Within DFT (r2SCAN), Y3MgRuIr2Zn2 (space group Amm2) is found to have an Y 4d PDOS per atom integrated over occupied states of 2.2, a barycentre of the filled part of the Y 4d band referenced to the Fermi energy of -2.62 eV, a Ru 4d PDOS per atom integrated over occupied states of 8.0, a barycentre of the filled part of the Ru 4d band referenced to the Fermi energy of -1.69 eV, an Ir 5d PDOS per atom integrated over occupied states of 8.3 and a barycentre of the filled part of the Ir 5d band referenced to the Fermi energy of -2.40 eV.
O substituting for As in RhSbAs (space group P21/c) was studied in r2SCAN with HSE06 band edges (remark: further charges may be stable), where its transition level (+1/-1) above Ev equals 0.40 eV and its transition level (+1/-1) below Ec equals 0.19 eV.